Computed values

When the (011) surface of Li3NbO4 (space group P2/c) (ending in Li2O over O) is calculated with r²SCAN, the out-of-plane displacement of outer lithium atoms (positive away from the slab centre) is -0.07 angstrom and the out-of-plane displacement of outer oxygen atoms (positive away from the slab centre) is 0.10 angstrom.
When Sc2Zr6SO (space group Fm-3m) is calculated with AM05, the N(E) within ~0.4 eV of EF is 0.805 states/eV per atom and the ΔH_mix relative to ScZr3O (Pm-3m) and ScZr3S (Pm-3m) is -47.98 meV per atom.
We ran HSE on LiAgPdCl6 (space group P42nm) and found that its calculated VBM–CBM gap is 1.11 eV.
We ran r²SCAN on InGaAl2P4 (space group Cm, no. 8) (-3% biaxial strain in the (001) plane) and found that its calculated minimum direct energy gap is 1.933 eV.